Computed values

Formula, Symmetry, Case, measured, Theory, Remark, Result
rhombohedral SrCo(SeO₄)₂, R-3, -, -, r2SCAN+U, -, "ratio of bulk to shear moduli (K/G) 1.83; longitudinal wave speed cL 4.73 km/s; transverse sound velocity 2.66 km/s; average speed of sound 2.96 km/s; θ_Debye 376 K; κL,min 1.0 W/(m K)"
monoclinic Cs₃Al₂P₃, P2₁/m, -, -, r2SCAN+rVV10, -, 5p-projected electron count per Cs site in the occupied bands 5.9; band center ε_5p − E_VBM of occupied Cs states -9.29 eV; 3p-projected electron count per Al site in the occupied bands 1.8; 3p-projected electron count per P site in the occupied bands 4.3; band center ε_3p − E_VBM of occupied P states -1.65 eV
monoclinic Ag₂IrO₅, C2/c, -, -, r2SCAN, -, "CIE 1976 lightness 78; CIE a* 0.00; CIELAB b* (+ yellow, − blue) 15; chroma (C*ab) 15"
6H-Ba₄Ta₂O₉, P6₃/m, "Ba 3d XPS peak, reference: barium, in space group 229", -, r2SCAN, -, binding energy relative to the valence band maximum 778.13 eV; XPS chemical shift -2.37 eV; core-level shift in the initial-state approximation -4.35 eV; screening contribution to ΔEB 1.97 eV
Ni5(PO4)4, P-1, -, -, r2SCAN+U, -, electron effective mass along a direction 11° from [01−1] 12 mₑ; electron mass in a direction 9° away from the perpendicular to the b–c plane 44 mₑ; electron effective mass along a direction 12° from [011] 49 mₑ
monoclinic Mg₃Ag₆In(010) surface, P2₁/m, -, -, RPBE, -, DFT (RPBE) adsorption energy for O* -0.30 eV
monoclinic SrTiO₃, P2₁/m, -3% [001] uniaxial strain, "unstrained SrTiO3 (Pm-3m): electronic permittivity 6.1 (refractive index squared); unstrained SrTiO3 (cubic, Pm-3m): refractive index 2.41 (298 K)", r2SCAN, -, wavenumber of the lowest-lying optical phonon at the Brillouin zone centre (negative if imaginary) 67.74 cm-1; mean clamped-ion dielectric constant 3.386; zero-frequency electronic refractive index (directional average) 1.840
monoclinic C₁₂H₂₀MnN₆O₈S₂, C2/m, -, -, r2SCAN+rVV10, -, mean Mn Bader volume 10.0 Å³; mean C Bader volume 10.0 Å³; mean O Bader volume 16.9 Å³; mean N Bader volume 12.6 Å³; mean H Bader volume 4.3 Å³; mean S Bader volume 32.0 Å³
cubic CuBe₂, Fd-3m, -, -, r2SCAN, -, plasma energy ħω_p 5.96 eV; rms Fermi velocity ⟨v_F²⟩^(1/2) 9.26 ×10⁵ m/s; ρ0 × λ 13.1 ×10⁻¹⁶ Ω m²
trigonal BaSrAg₂As₂, P-3m1, conduction electrons, -, r2SCAN with spin–orbit coupling, "The undoped crystal's own electrons and holes change the coefficient by 10 μV/K or more up to 10¹⁹ per cm³ at 600 K and up to 10¹⁹ at 900 K, and the second set's often at heavier doping and lower temperature too. Those values, of which some even have their sign reversed, hang on the gap, and on giving electrons and holes the same relaxation time. r2SCAN usually makes a gap too narrow. HSE06 gives these bands a gap of 0.52 eV", peak τ-scaled power factor σS²/τ at 300 K 20 ×10¹⁰ W/(m K² s); peak τ-scaled power factor σS²/τ at 600 K 45 ×10¹⁰ W/(m K² s); peak τ-scaled power factor σS²/τ at 900 K 72 ×10¹⁰ W/(m K² s)
orthorhombic Y₂Te, Pnma, -, -, r2SCAN+rVV10, -, net magnetic moment μ 0.2 μ_B/atom
"amorphous silicon-carbon-nitrogen-hydrogen (45 at.% Si, 18 at.% C, 21 at.% N and 16 at.% H, 2.093 g/cm3)", -, -, -, r2SCAN+rVV10, a learned potential made the glass, optical relative permittivity ε_opt 5.27; static permittivity εs 7.84